Computed values

* HfTi3SiC2 [Cmcm]: GGA-PBEsol electronic DOS in a window of about ±0.4 eV centered on the Fermi energy 0.472 states/eV per atom, polycrystalline shear modulus in the Voigt-Reuss-Hill approximation 115.8 GPa, VRH-averaged elastic modulus E 288.5 GPa, Poisson's ratio (Voigt–Reuss–Hill average) 0.246, polycrystalline longitudinal elastic wave velocity v$_{l}$ 7.119 km/s, v$_{t}$ (polycrystal) 4.133 km/s
* HfTiInAl [P4mm, tetragonal]: HSE12s+SOC electronic DOS in a window of about ±0.4 eV centered on the Fermi energy 0.568 states/eV per atom
* Mg$_{6}$Hf$_{2}$ZrIn$_{3}$ [C2/m, monoclinic], under 4 GPa pressure: HSE electronic DOS in a window of about ±0.4 eV centered on the Fermi energy 0.343 states/eV per atom
* VTaCSi [P$\bar{3}$m1, trigonal]: AM05 electronic DOS in a window of about ±0.4 eV centered on the Fermi energy 0.450 states/eV per atom
* ferric oxide [R$\bar{3}$c, rhombohedral]: PBEsol+SOC electronic DOS in a window of about ±0.4 eV centered on the Fermi energy 0.823 states/eV per atom, largest local spin magnetic moment μ$_{spin}$ 0.945 μB, maximum absolute local orbital moment 0.044 μB; vs experimental value: ordered moment 5 μB (α, corundum, for Fe)
* CaRuFeP$_{2}$ [I$\bar{4}$m2, tetragonal], neutral interstitial Fe, supercell of 25 atoms: GGA-PBEsol electronic DOS in a window of about ±0.4 eV centered on the Fermi energy 0.480 states/eV per atom, spin polarization ratio near the Fermi energy -8.85 %, net μ$_{spin}$ per cell 1.137 μB, largest local spin magnetic moment μ$_{spin}$ 0.816 μB
* Ti$_{2}$W$_{2}$C$_{3}$ [R3m, rhombohedral], neutral vacant C site (next to 6 W), supercell of 28 atoms: r²SCAN (remark: doubtful: the average over energy may be far from the value at the Fermi level itself, and can even change the other way) electronic DOS in a window of about ±0.4 eV centered on the Fermi energy 0.366 states/eV per atom
* 1T-TaS2 [P-3m1], Pb substituting for Ta, 25% Pb: rVV10 electronic DOS in a window of about ±0.4 eV centered on the Fermi energy 0.310 states/eV per atom
* Mg$_{6}$RhAg [C2/m, monoclinic], Zn substitutional on Mg (13-fold site), site fraction 1/24: LDA electronic DOS in a window of about ±0.4 eV centered on the Fermi energy 0.339 states/eV per atom
* Zr$_{8}$Co$_{3}$Ni [P422, tetragonal]: LAK electronic DOS in a window of about ±0.4 eV centered on the Fermi energy 1.060 states/eV per atom
* Nb5Ru [C2/m], Ta substituting for Nb (site 1 of 3), 1 in 20: optB88-vdW electronic DOS in a window of about ±0.4 eV centered on the Fermi energy 0.804 states/eV per atom
* AuCu3-type lanthanum tristannide: HSE electronic DOS in a window of about ±0.4 eV centered on the Fermi energy 0.466 states/eV per atom
* Co$_{2}$Al$_{2}$SnSi [Imma, orthorhombic]: HISS electronic DOS in a window of about ±0.4 eV centered on the Fermi energy 0.205 states/eV per atom, spin polarization ratio near the Fermi energy 15.37 %, largest local spin magnetic moment μ$_{spin}$ 0.864 μB
* LaScPd$_{6}$ [P4/mmm, tetragonal], neutral Sc on the Pd site (next to 8 Pd and 4 Sc), supercell of 32 atoms: HSE electronic DOS in a window of about ±0.4 eV centered on the Fermi energy 0.175 states/eV per atom
* Hf$_{3}$Ni$_{2}$Ge$_{4}$ [C2/m, monoclinic]: r²SCAN electronic DOS in a window of about ±0.4 eV centered on the Fermi energy 0.416 states/eV per atom
* Co$_{5}$Ni$_{3}$Si$_{4}$ [Pm, monoclinic], neutral vacant Si site (site 4 of 4), supercell of 24 atoms: HSE electronic DOS in a window of about ±0.4 eV centered on the Fermi energy 0.259 states/eV per atom, spin polarization ratio near the Fermi energy -7.55 %, net μ$_{spin}$ per cell 14.35 μB, largest local spin magnetic moment μ$_{spin}$ 1.839 μB
* Nb4GeSe8 [P-1], neutral Ge-on-Nb antisite (site 1 of 2), 26-atom cell: HSE electronic DOS in a window of about ±0.4 eV centered on the Fermi energy 0.290 states/eV per atom
* Sc$_{2}$Nb$_{2}$Fe$_{2}$SiGe$_{3}$ [Cm, monoclinic]: r2SCAN+rVV10 electronic DOS in a window of about ±0.4 eV centered on the Fermi energy 0.662 states/eV per atom, mixing energy relative to ScNbFeSi$_{2}$ and ScNbFeGe$_{2}$ in the C2/m structure -30.09 meV/atom
* FeBi$_{2}$O$_{6}$ [P4$_{2}$/mnm, tetragonal]: AM05 electronic DOS in a window of about ±0.4 eV centered on the Fermi energy 0.339 states/eV per atom, spin polarization ratio near the Fermi energy -1.80 %, largest local spin magnetic moment μ$_{spin}$ 3.579 μB
* Sc4SSe5 [C2/m], neutral S-on-Se antisite (site 1 of 3), 30-atom cell: HSE electronic DOS in a window of about ±0.4 eV centered on the Fermi energy 0.027 states/eV per atom
* Ba$_{3}$SrPt$_{2}$O$_{9}$ [P$\bar{3}$m1, trigonal], Cs substitutional on Ba (9-fold site), site fraction 1/6: BEEF-vdW electronic DOS in a window of about ±0.4 eV centered on the Fermi energy 0.701 states/eV per atom
* V$_{11}$Mo [Immm, orthorhombic]: r2SCAN+SOC electronic DOS in a window of about ±0.4 eV centered on the Fermi energy 1.479 states/eV per atom
* YPd$_{7}$Si$_{2}$ [I4/mmm, tetragonal], neutral H interstitial, supercell of 30 atoms: r2SCAN+D3(BJ)-ATM electronic DOS in a window of about ±0.4 eV centered on the Fermi energy 0.267 states/eV per atom
* IrAl$_{3}$ [P6$_{3}$/mmc, hexagonal], Ga substitutional on Al (11-fold site), 4.17% Ga doping: HSE electronic DOS in a window of about ±0.4 eV centered on the Fermi energy 0.174 states/eV per atom
* ZrTaSi [I4/mmm, tetragonal]: r2SCAN+D3(BJ)-ATM electronic DOS in a window of about ±0.4 eV centered on the Fermi energy 0.468 states/eV per atom
* Zr$_{3}$Ta$_{2}$C$_{5}$ [C2/m, monoclinic]: optB88-vdW electronic DOS in a window of about ±0.4 eV centered on the Fermi energy 0.263 states/eV per atom
* Ca$_{3}$Fe$_{2}$O$_{4}$Cl$_{2}$ [I4/mmm, tetragonal]: r²SCAN electronic DOS in a window of about ±0.4 eV centered on the Fermi energy 0.180 states/eV per atom, spin polarization ratio near the Fermi energy -54.37 %, largest local spin magnetic moment μ$_{spin}$ 3.374 μB
* Zr$_{2}$MnIr$_{2}$CuAl$_{2}$ [Fmm2, orthorhombic], +1.5% (100) biaxial strain: MS-PBEl electronic DOS in a window of about ±0.4 eV centered on the Fermi energy 0.366 states/eV per atom
* Hf2ZrN [Pnna]: r2SCAN+SOC electronic DOS in a window of about ±0.4 eV centered on the Fermi energy 0.572 states/eV per atom
* Ta$_{4}$Cu$_{3}$AgAl$_{4}$ [P2/m, monoclinic]: HSEsol electronic DOS in a window of about ±0.4 eV centered on the Fermi energy 0.390 states/eV per atom, mixing energy relative to TaCuAl and TaAgAl in the Imma structure 3.312 meV/atom
* Hf$_{4}$GaSe$_{8}$ [F$\bar{4}$3m, cubic], in the Hf$_{4}$GaS$_{8}$ lattice: MS1 electronic DOS in a window of about ±0.4 eV centered on the Fermi energy 0.354 states/eV per atom
* Zr2MoWSe8 [Pm], 1 + 1 superlattice: v2-sregTM electronic DOS in a window of about ±0.4 eV centered on the Fermi energy 0.554 states/eV per atom